Simulation summary

Within DFT-HSE06, Co4Ni5PtCu2 (I4/mmm, tetragonal) is found to have a unit cell volume of 288.0 Å³ and a number of atoms in the cell of 24.
SnGeO4 (P21/c, monoclinic) was studied in DFT-r2SCAN, where its volume of the conventional unit cell (12 atoms) equals 127.6 Å³.
Within DFT-r2SCAN, BaIrO3 (Pm-3m) is found to have a unit cell volume (Z = 1) of 65.30 Å³.
Within PET-OMat-S (machine-learned potential), TiPt5P (P4/mmm, tetragonal) is found to have a conventional cell volume of 108.2 Å³ and a number of formula units Z of 1.
1T-titanium(IV) sulfide was studied in PET-OMATPES (a learned potential that was trained on r²SCAN), at its own relaxed structure and not DFT's, where its unit cell volume (Z = 1) equals 60.72 Å³.
InGa3As4 (I-42m, tetragonal) was studied in CHGNet 0.3.0 (machine-learned potential), where its unit cell volume (16 atoms) equals 405.8 Å³.
Within MACE-MPA-0 (machine-learned potential), CsMn2P2 (I4/mmm, tetragonal) is found to have a cell volume V (10 atoms) of 214.8 Å³.
Within PET-MAD-S 1.6 (machine-learned potential), Au4Ag (C2/m, monoclinic) is found to have a cell volume V of 177.4 Å³ and a number of atoms in the cell of 10.
YAgTe2 (P-421m) was studied in r²SCAN+rVV10, where its unit-cell volume equals 234.4 Å³ and its number of formula units Z equals 2.
RhCuAl2 (Fm-3m) was studied in PET-OMat-S (machine-learned potential), where its conventional cell volume equals 215.2 Å³ and its number of formula units Z equals 4.
Within LAK, Ba2BiFeS5 (Pnma, orthorhombic) is found to have a unit cell volume (Z = 4) of 1024 Å³ and a volume per atom of 28.44 Å³.
Within DFT-r2SCAN, La3Rh2 (R-3, rhombohedral) is found to have a cell volume (hexagonal axes) of 1191 Å³ and a number of formula units Z of 9.
Within mBEEF, In4Sb3Bi (P-43m, cubic) is found to have a unit cell volume of 287.2 Å³, a number of atoms in the cell of 8 and a volume per atom of 35.90 Å³.
Sr2Au4Ga3Ge (P-4m2, tetragonal) was studied in DFT-r2SCAN, where its volume of the unit cell equals 214.4 Å³ and its number of atoms in the cell equals 10.
Co2RhNi2Al5 (Amm2, orthorhombic) was studied in PET-OMat-S (machine-learned potential), where its conventional cell volume equals 244.4 Å³ and its number of atoms in the cell equals 20.
Within DFT-r2SCAN, La2CoAgGa (P4/mmm, tetragonal) is found to have a volume of the conventional unit cell of 126.6 Å³ and a number of formula units Z of 1.
CdHgZn3S5 (Imm2, orthorhombic) was studied in DFT-r2SCAN, where its cell volume V equals 436.8 Å³ and its number of formula units Z equals 2.
VW6Mo (P4/mmm, tetragonal) was studied in DFT-r2SCAN, where its unit cell volume (8 atoms) equals 124.3 Å³.
dicesium chromium tetrachloride (Cs2CrCl4) (I4/mmm, tetragonal) was studied in DFT-r2SCAN, where its unit-cell volume (Z = 2) equals 440.0 Å³ and its volume per atom equals 31.43 Å³.
Within PET-OMAD-S+D3(BJ) (machine-learned potential), Mg2CdZnSe4 (P3m1) is found to have a volume of the unit cell of 198.6 Å³ and a number of atoms in the cell of 8.
Within DFT-r2SCAN, CoNiFe6 (Cmmm, orthorhombic) is found to have a cell volume (Z = 2) of 183.7 Å³.
Within DFT-PBE, KLiSiF6 (F-43m) is found to have a conventional cell volume of 468.4 Å³, a number of formula units Z of 4 and a volume per atom of 13.01 Å³.
Zn2Al (P-3m1, trigonal) was studied in MACE-MPA-0 (machine-learned potential), where its volume of the conventional unit cell (Z = 1) equals 47.11 Å³.
BaAs (P63/mmc, hexagonal) was studied in DFT-r2SCAN, where its unit-cell volume equals 142.3 Å³, its number of formula units Z equals 2 and its volume per atom equals 35.57 Å³.